Calculations on CsKPtH2 (space group R3m, No. 160) with r²SCAN+rVV10 yield an energy above the convex hull of 44 meV/atom, a crystal binding energy relative to isolated atoms of 2.84 eV atom⁻¹, a density ρ of 4.38 g/cm3 and a SOC-corrected formation energy of -0.311 eV atom⁻¹.